DFT results

Compound, Symmetry, Functional, Remark, Result
Ni2Pd2Pt2Si3, Amm2, PBE, -, unit cell volume 247.8 Å³; number of formula units Z 2
Ru4SiTi3, "P4/mmm, No. 123", r2SCAN, -, unit cell volume (Z = 1) 110.7 Å³
Cs2S3, "Cmc21, No. 36", PBE, -, unit cell volume (20 atoms) 734.9 Å³
LiTe2Y, "P4/mmm, No. 123", PET-MAD-S 1.6 (machine-learned potential), -, volume of the conventional unit cell (4 atoms) 115.2 Å³
O2Pb, "Fm-3m, No. 225", r2SCAN, -, unit cell volume 150.5 Å³; number of atoms in the cell 12
Cd2SnGeAs4, I-4, PET-OMat-S (machine-learned potential), -, volume of the conventional unit cell 447.7 Å³; number of formula units Z 2
AlGa4In2O12Sc, "P1, No. 1", SevenNet-0 (machine-learned potential), -, unit cell volume (Z = 1) 239.1 Å³; volume per atom 11.96 Å³
C3GeSi6Sn2, "Cm, No. 8", r2SCAN, -, volume of the unit cell 417.6 Å³; number of formula units Z 2; volume per atom 17.40 Å³
AlO6Sr2Ti, "Fm-3m, No. 225", SCAN, -, unit cell volume 456.2 Å³; number of formula units Z 4
In2SnTi3, "P4/mmm, No. 123", r2SCAN, -, unit cell volume 115.7 Å³; number of atoms in the cell 6
CSi3, "R3m, No. 160", GFN1-xTB (tight binding), doubtful: it relaxed to a cell whose proportions differ from the given one's by over 8%, "unit cell volume (hexagonal axes, 12 atoms) 195.2 Å³; volume per atom 16.27 Å³"
AlGeSc, "I4/mmm, No. 139", SG4, -, unit-cell volume 210.8 Å³; number of formula units Z 4; volume per atom 17.56 Å³
cubic double perovskite Ba2MgO6W, -, PET-OMAD-S+D3(BJ) (machine-learned potential), -, unit cell volume (40 atoms) 516.2 Å³
Al2GeN4Zn, "I-42m, No. 121", r2SCAN, -, cell volume V 173.6 Å³; number of atoms in the cell 16; volume per atom 10.85 Å³
GdOs2, P63/mmc, PBE, -, volume of the conventional unit cell (12 atoms) 219.7 Å³; volume per atom 18.31 Å³
AsInPd2, "Pmn21, No. 31", PET-OMAD-S (machine-learned potential), -, cell volume V 139.3 Å³; number of atoms in the cell 8